Calculated properties

YCdSi in P-6m2, hexagonal, wavelength: 633, thickness: 10 | r²SCAN | lowest of the three principal plasma energies: 3.56 eV | reflectivity at 633 nm: 51 % | plasmonic figure of merit −ε′/ε″ at 633 nm: 0.00 | L* colour parameter: 76 | red–green coordinate a*: 1 | b* value: 6
BiSb in Fm-3m, wavelength: 532, thickness: 10 | GGA-PBEsol | lowest of the three principal plasma energies: 6.33 eV | transparency bandwidth above the lowest plasmon energy: 0.22 eV | reflectivity at 532 nm: 98 % | plasmonic figure of merit −ε′/ε″ at 532 nm: 18.59 | L* colour parameter: 99 | red–green coordinate a*: 0.00
ZrNiIn in P-62m, hexagonal, wavelength: 633, thickness: 10 | r2SCAN+rVV10 | lowest of the three principal plasma energies: 0.70 eV | reflectivity at 633 nm: 58 % | plasmonic figure of merit −ε′/ε″ at 633 nm: 0.00 | L* colour parameter: 80 | red–green coordinate a*: 0.00 | b* value: 2
HfZr2B4Cl2 in P-3m1, trigonal, wavelength: 633, thickness: 10 | r²SCAN | lowest of the three principal plasma energies: 0.44 eV | reflectivity at 633 nm: 38 % | plasmonic figure of merit −ε′/ε″ at 633 nm: 0.00 | L* colour parameter: 69 | red–green coordinate a*: -1 | b* value: -3
Li2RhCu in P-6m2, wavelength: 633, thickness: 10 | r²SCAN | lowest of the three principal plasma energies: 2.55 eV | reflectivity at 633 nm: 69 % | plasmonic figure of merit −ε′/ε″ at 633 nm: 0.56 | L* colour parameter: 85 | red–green coordinate a*: 2 | b* value: 3
NiSeI in Pmmn, orthorhombic | r2SCAN+rVV10 | lowest of the three principal plasma energies: 0.79 eV | solar absorptance αs (flat surface): 51 % | plasmonic figure of merit −ε′/ε″ at 633 nm: 0.00 | reflectivity at 633 nm: 50 % | difference in reflectivity between polarization directions at a wavelength of 633 nm: 16 points | visible light transmittance of a film 10 nm thick: 40 %
Sr3Bi4I2 in I4/mmm, tetragonal | r²SCAN | lowest of the three principal plasma energies: 0.26 eV | solar absorptance αs (flat surface): 37 % | plasmonic figure of merit −ε′/ε″ at 633 nm: 3.33 | reflectivity at 633 nm: 70 % | visible light transmittance of a film 10 nm thick: 85 %
BaTe3 in Cmcm, orthorhombic | r²SCAN | lowest of the three principal plasma energies: 0.65 eV | solar absorptance αs (flat surface): 33 % | plasmonic figure of merit −ε′/ε″ at 633 nm: 2.11 | reflectivity at 633 nm: 70 % | visible light transmittance of a film 10 nm thick: 75 %
LiMg2Ga in Fm-3m, cubic, wavelength: 250, thickness: 10 | GGA-PBE | lowest of the three principal plasma energies: 4.49 eV | reflectivity at 250 nm: 83 % | plasmonic figure of merit −ε′/ε″ at 250 nm: 3.80 | L* colour parameter: 92 | red–green coordinate a*: -1 | b* value: -2
Ca2Mg2Cd in I4/mmm, wavelength: 532, thickness: 10 | GGA-PBEsol | lowest of the three principal plasma energies: 5.36 eV | reflectivity at 532 nm: 77 % | plasmonic figure of merit −ε′/ε″ at 532 nm: 1.88 | L* colour parameter: 91 | red–green coordinate a*: 0.00 | b* value: 7
rutile TaO2 | r²SCAN | lowest of the three principal plasma energies: 2.98 eV | solar absorptance αs (flat surface): 53 % | plasmonic figure of merit −ε′/ε″ at 633 nm: 1.06 | reflectivity at 633 nm: 36 % | visible light transmittance of a film 10 nm thick: 88 % | difference in reflectivity between polarization directions at a wavelength of 633 nm: 81 points
Ni5InP in P4/mmm, wavelength: 633, thickness: 10 | r²SCAN | lowest of the three principal plasma energies: 2.86 eV | reflectivity at 633 nm: 59 % | plasmonic figure of merit −ε′/ε″ at 633 nm: 0.37 | L* colour parameter: 80 | red–green coordinate a*: -1 | b* value: 5
Ba2As in R-3m, rhombohedral | r2SCAN+rVV10 | lowest of the three principal plasma energies: 0.95 eV | solar absorptance αs (flat surface): 74 % | plasmonic figure of merit −ε′/ε″ at 1550 nm: 0.00 | reflectivity at 1550 nm: 25 % | difference in reflectivity between polarization directions at a wavelength of 1550 nm: 2 points
BaSrNb2O6 in P4/mmm | r²SCAN | lowest of the three principal plasma energies: 4.73 eV | solar absorptance αs (flat surface): 36 % | plasmonic figure of merit −ε′/ε″ at 633 nm: 4.29 | reflectivity at 633 nm: 80 % | visible light transmittance of a film 10 nm thick: 97 % | difference in reflectivity between polarization directions at a wavelength of 633 nm: 2 points
Lu2BN2 in Cmcm | r²SCAN | lowest of the three principal plasma energies: 0.83 eV | solar absorptance αs (flat surface): 66 % | plasmonic figure of merit −ε′/ε″ at 633 nm: 0.00 | reflectivity at 633 nm: 22 % | visible light transmittance of a film 10 nm thick: 62 %
LiSn2As2 in R-3m, rhombohedral | r²SCAN | lowest of the three principal plasma energies: 3.17 eV | solar absorptance αs (flat surface): 57 % | plasmonic figure of merit −ε′/ε″ at 300 nm: 0.61 | reflectivity at 300 nm: 62 % | visible light transmittance of a film 10 nm thick: 29 %
Hg3B2F7 in R-3m, rhombohedral | r2SCAN+rVV10 | lowest of the three principal plasma energies: 0.45 eV | solar absorptance αs (flat surface): 65 % | plasmonic figure of merit −ε′/ε″ at 633 nm: 0.88 | reflectivity at 633 nm: 45 %
Ca2PdH5 in Immm, orthorhombic, wavelength: 633, thickness: 10 | r2SCAN+rVV10 | lowest of the three principal plasma energies: 0.38 eV | transparency bandwidth above the lowest plasmon energy: 0.36 eV | reflectivity at 633 nm: 43 % | plasmonic figure of merit −ε′/ε″ at 633 nm: 0.00 | L* colour parameter: 71 | red–green coordinate a*: -5
Hf2Re in I4/mmm, tetragonal, wavelength: 800, thickness: 10 | GGA-PBEsol | lowest of the three principal plasma energies: 4.15 eV | reflectivity at 800 nm: 45 % | plasmonic figure of merit −ε′/ε″ at 800 nm: 0.00 | L* colour parameter: 76 | red–green coordinate a*: -2 | b* value: 0.00
K2Ba2Pt in P6_3/mmc, hexagonal, wavelength: 633, thickness: 10 | r²SCAN | lowest of the three principal plasma energies: 2.21 eV | transparency bandwidth above the lowest plasmon energy: 0.00 eV | reflectivity at 633 nm: 52 % | plasmonic figure of merit −ε′/ε″ at 633 nm: 1.12 | L* colour parameter: 57 | red–green coordinate a*: 32
In7Ga3Sn in I4mm, tetragonal | r²SCAN | lowest of the three principal plasma energies: 8.03 eV | avg. imaginary dielectric constant from band-to-band transitions (800–2500 nm): 83.9
SrCaHg2 in Fm-3m, cubic | r²SCAN | lowest of the three principal plasma energies: 5.70 eV | solar absorptance αs (flat surface): 27 % | plasmonic figure of merit −ε′/ε″ at 800 nm: 1.29 | reflectivity at 800 nm: 75 % | visible light transmittance of a film 10 nm thick: 50 % | difference in reflectivity between polarization directions at a wavelength of 800 nm: 0 points
Li4H3 in P-3m1 | r²SCAN | lowest of the three principal plasma energies: 0.61 eV | solar absorptance αs (flat surface): 55 % | plasmonic figure of merit −ε′/ε″ at 633 nm: 0.00 | reflectivity at 633 nm: 52 % | visible light transmittance of a film 10 nm thick: 96 %
BaRh2P2 in I4/mmm, tetragonal, wavelength: 633, thickness: 10 | r2SCAN+rVV10 | lowest of the three principal plasma energies: 3.79 eV | reflectivity at 633 nm: 41 % | plasmonic figure of merit −ε′/ε″ at 633 nm: 0.00 | L* colour parameter: 66 | red–green coordinate a*: 3 | b* value: 2
MgCuAl in Pnma, orthorhombic, wavelength: 633, thickness: 10 | r²SCAN | lowest of the three principal plasma energies: 5.53 eV | reflectivity at 633 nm: 68 % | plasmonic figure of merit −ε′/ε″ at 633 nm: 0.52 | L* colour parameter: 87 | red–green coordinate a*: -2 | b* value: 0.00
KScCl3 in P6_3/mmc, hexagonal | r2SCAN+rVV10 | lowest of the three principal plasma energies: 0.73 eV | solar absorptance αs (flat surface): 77 % | plasmonic figure of merit −ε′/ε″ at 633 nm: 0.00 | reflectivity at 633 nm: 20 %